Computed values

AlOsFe2 (P4/nmm) / r2SCAN with spin-orbit coupling, self-consistent / K (self-consistent r2SCAN+SOC) -14.92 MJ/m³ / E_MCA per magnetic atom (self-consistent r2SCAN+SOC) -2.356 meV
VCr2MnTe6 (R-3) / r2SCAN with spin-orbit coupling, self-consistent / K (self-consistent r2SCAN+SOC) 3.64 MJ/m³